crystal & space group & theory & result \\
\hline
NbCoIrZn & F-43m & r²SCAN & 11 component of the elastic stiffness tensor in Voigt notation 270 GPa; 12 component of the elastic stiffness tensor in Voigt notation 191 GPa; 44 component of the elastic stiffness tensor in Voigt notation 118 GPa \\
Ca$_{3}$Mg$_{2}$In & Cmmm & r²SCAN & 44 component of the elastic stiffness tensor in Voigt notation 34.7 GPa; 55 component of the elastic stiffness tensor in Voigt notation 34.0 GPa; 66 component of the elastic stiffness tensor in Voigt notation 8.2 GPa \\
Sr$_{3}$GeS$_{4}$ & Pmm2 & r²SCAN+rVV10 & 44 component of the elastic stiffness tensor in Voigt notation 17.6 GPa; 55 component of the elastic stiffness tensor in Voigt notation 49.1 GPa; 66 component of the elastic stiffness tensor in Voigt notation 22.8 GPa \\
Zr$_{6}$Fe$_{7}$Al$_{16}$ & Fm$\bar{3}$m & r²SCAN & 11 component of the elastic stiffness tensor in Voigt notation 193 GPa; 12 component of the elastic stiffness tensor in Voigt notation 86.5 GPa; 44 component of the elastic stiffness tensor in Voigt notation 109 GPa \\
ErPS & Pnma & r²SCAN & 11 component of the elastic stiffness tensor in Voigt notation 198 GPa; 12 component of the elastic stiffness tensor in Voigt notation 14.8 GPa; 13 component of the elastic stiffness tensor in Voigt notation 51.8 GPa; 22 component of the elastic stiffness tensor in Voigt notation 224 GPa; 23 component of the elastic stiffness tensor in Voigt notation 42.1 GPa; 33 component of the elastic stiffness tensor in Voigt notation 175 GPa \\
HfV$_{4}$B$_{2}$ & Cmmm & r²SCAN & 11 component of the elastic stiffness tensor in Voigt notation 294 GPa; 12 component of the elastic stiffness tensor in Voigt notation 96.8 GPa; 13 component of the elastic stiffness tensor in Voigt notation 221 GPa; 22 component of the elastic stiffness tensor in Voigt notation 434 GPa; 23 component of the elastic stiffness tensor in Voigt notation 88.3 GPa; 33 component of the elastic stiffness tensor in Voigt notation 287 GPa \\
LaMgSnBi & Pmmm & r²SCAN+rVV10 & 11 component of the elastic stiffness tensor in Voigt notation 100 GPa; 12 component of the elastic stiffness tensor in Voigt notation 43.2 GPa; 13 component of the elastic stiffness tensor in Voigt notation 39.3 GPa; 22 component of the elastic stiffness tensor in Voigt notation 72.6 GPa; 23 component of the elastic stiffness tensor in Voigt notation 40.9 GPa; 33 component of the elastic stiffness tensor in Voigt notation 74.7 GPa \\
Zr$_{4}$RuRh$_{3}$ & P4/mmm & r²SCAN & 11 component of the elastic stiffness tensor in Voigt notation 224 GPa; 12 component of the elastic stiffness tensor in Voigt notation 146 GPa; 13 component of the elastic stiffness tensor in Voigt notation 170 GPa; 33 component of the elastic stiffness tensor in Voigt notation 195 GPa; 44 component of the elastic stiffness tensor in Voigt notation 47.2 GPa; 66 component of the elastic stiffness tensor in Voigt notation 47.7 GPa \\
vanadium oxytrifluoride & Cm & r²SCAN+rVV10 & 44 component of the elastic stiffness tensor in Voigt notation 26.7 GPa; 55 component of the elastic stiffness tensor in Voigt notation 24.1 GPa; 66 component of the elastic stiffness tensor in Voigt notation 25.0 GPa; 15 component of the elastic stiffness tensor in Voigt notation 6.7 GPa; 25 component of the elastic stiffness tensor in Voigt notation 0.7 GPa; 35 component of the elastic stiffness tensor in Voigt notation 10.3 GPa \\
Sc$_{10}$Ge$_{3}$Te$_{3}$ & P$\bar{6}$2m & r²SCAN & 11 component of the elastic stiffness tensor in Voigt notation 161 GPa; 12 component of the elastic stiffness tensor in Voigt notation 62.3 GPa; 13 component of the elastic stiffness tensor in Voigt notation 36.1 GPa; 33 component of the elastic stiffness tensor in Voigt notation 147 GPa; 44 component of the elastic stiffness tensor in Voigt notation 46.0 GPa \\
NiSn & Pbam & r²SCAN & 44 component of the elastic stiffness tensor in Voigt notation 66.2 GPa; 55 component of the elastic stiffness tensor in Voigt notation 73.5 GPa; 66 component of the elastic stiffness tensor in Voigt notation 44.8 GPa \\
PdPt2F9 & C2 & r²SCAN and PBEsol+U & 46 component of the elastic stiffness tensor in Voigt notation -8.6 GPa \\
Y$_{6}$SbP$_{4}$ & Cmcm & r²SCAN & 11 component of the elastic stiffness tensor in Voigt notation 152 GPa; 12 component of the elastic stiffness tensor in Voigt notation 54.5 GPa; 13 component of the elastic stiffness tensor in Voigt notation 41.3 GPa; 22 component of the elastic stiffness tensor in Voigt notation 126 GPa; 23 component of the elastic stiffness tensor in Voigt notation 52.9 GPa; 33 component of the elastic stiffness tensor in Voigt notation 133 GPa \\
iron antimonate & I$\bar{4}$m2 & r²SCAN+U & 11 component of the elastic stiffness tensor in Voigt notation 357 GPa; 12 component of the elastic stiffness tensor in Voigt notation 71.8 GPa; 13 component of the elastic stiffness tensor in Voigt notation 113 GPa; 33 component of the elastic stiffness tensor in Voigt notation 210 GPa; 44 component of the elastic stiffness tensor in Voigt notation 50.9 GPa; 66 component of the elastic stiffness tensor in Voigt notation 51.6 GPa \\
V$_{4}$W$_{2}$Al$_{3}$ & P$\bar{1}$ & r²SCAN & 24 component of the elastic stiffness tensor in Voigt notation 0.0 GPa; 25 component of the elastic stiffness tensor in Voigt notation 24.3 GPa; 26 component of the elastic stiffness tensor in Voigt notation -19.2 GPa; 34 component of the elastic stiffness tensor in Voigt notation -1.6 GPa; 35 component of the elastic stiffness tensor in Voigt notation -28.6 GPa; 36 component of the elastic stiffness tensor in Voigt notation 13.0 GPa \\
TiCu$_{2}$Zn$_{3}$ & P4/mmm & r²SCAN & 11 component of the elastic stiffness tensor in Voigt notation 173 GPa; 12 component of the elastic stiffness tensor in Voigt notation 94.1 GPa; 13 component of the elastic stiffness tensor in Voigt notation 114 GPa; 33 component of the elastic stiffness tensor in Voigt notation 157 GPa; 44 component of the elastic stiffness tensor in Voigt notation 104 GPa; 66 component of the elastic stiffness tensor in Voigt notation 71.0 GPa \\